We ran r2SCAN+rVV10 with HSE06 band edges on 1L-W0.75Mo0.25Se2/1L-molybdenum disulfide (remark: this method failed a lab check: barrier for holes) and found that its hole barrier from the lower sheet into the upper is -0.875 eV.